First-principles data

Crystal; Space group; Functional; Inverse range of the screening [Å⁻¹]
ilmenite NbLiO3; -; a fit to the RPA's screening (on r²SCAN's bands); 1.40
NaAcOTe; P4/nmm; a fit to the RPA's screening (on r²SCAN's bands); 1.22
Ga2GeS; I-42d, #122; a fit to the RPA's screening (on r²SCAN's bands); 1.20
ZnO; P63mc; a fit to the RPA's screening (on r²SCAN's bands); 1.39